WMoSeS3 (space group P3m1) by r²SCAN+rVV10 -> phonon entropy Sph(50 K) 9.6 J/(mol K), phonon entropy Sph(100 K) 34.8 J/(mol K), phonon entropy Sph(200 K) 93.0 J/(mol K), phonon entropy Sph(298 K) 141.0 J/(mol K), phonon entropy Sph(600 K) 237.0 J/(mol K), phonon entropy Sph(1000 K) 312.0 J/(mol K)
Ga2NiSm (space group Cmmm) by DFT (r2SCAN) -> phonon entropy Sph(50 K) 16.4 J/(mol K), phonon entropy Sph(100 K) 52.8 J/(mol K), phonon entropy Sph(200 K) 108.8 J/(mol K), phonon entropy Sph(298 K) 145.6 J/(mol K), phonon entropy Sph(600 K) 213.6 J/(mol K), phonon entropy Sph(1000 K) 264.4 J/(mol K)
Ca2HfWO6 (space group P21/c) by r²SCAN+U -> phonon entropy Sph(50 K) 12 J/(mol K), phonon entropy Sph(100 K) 50 J/(mol K), phonon entropy Sph(200 K) 137 J/(mol K), phonon entropy Sph(298 K) 210 J/(mol K), phonon entropy Sph(600 K) 363 J/(mol K), phonon entropy Sph(1000 K) 485 J/(mol K)
yavapaiite-type BaGeO8P2 by DFT (r2SCAN) -> phonon entropy Sph(50 K) 16 J/(mol K), phonon entropy Sph(100 K) 52 J/(mol K), phonon entropy Sph(200 K) 130 J/(mol K), phonon entropy Sph(298 K) 199 J/(mol K), phonon entropy Sph(600 K) 359 J/(mol K), phonon entropy Sph(1000 K) 497 J/(mol K)
AsDy (space group Fm-3m) by DFT (r2SCAN) -> phonon entropy Sph(50 K) 8.4 J/(mol K), phonon entropy Sph(100 K) 27.6 J/(mol K), phonon entropy Sph(200 K) 56.6 J/(mol K), phonon entropy Sph(298 K) 75.4 J/(mol K), phonon entropy Sph(600 K) 109.6 J/(mol K), phonon entropy Sph(1000 K) 134.8 J/(mol K)
Cu4Ge2Hf3 (space group P-62m) by DFT (r2SCAN) -> phonon entropy Sph(50 K) 27.9 J/(mol K), phonon entropy Sph(100 K) 101.7 J/(mol K), phonon entropy Sph(200 K) 224.1 J/(mol K), phonon entropy Sph(298 K) 306.9 J/(mol K), phonon entropy Sph(600 K) 459.0 J/(mol K), phonon entropy Sph(1000 K) 572.4 J/(mol K)
LaAg3(CN)6·3H2O (space group P63/mcm) by r²SCAN+rVV10 -> phonon entropy Sph(50 K) 82 J/(mol K), phonon entropy Sph(100 K) 202 J/(mol K), phonon entropy Sph(200 K) 410 J/(mol K), phonon entropy Sph(298 K) 570 J/(mol K), phonon entropy Sph(600 K) 895 J/(mol K), phonon entropy Sph(1000 K) 1158 J/(mol K)
Ir2MgO6 (space group P42/mnm) by DFT (r2SCAN) -> phonon entropy Sph(50 K) 6.3 J/(mol K), phonon entropy Sph(100 K) 27.0 J/(mol K), phonon entropy Sph(200 K) 82.8 J/(mol K), phonon entropy Sph(298 K) 138.6 J/(mol K), phonon entropy Sph(600 K) 267.3 J/(mol K), phonon entropy Sph(1000 K) 375.3 J/(mol K)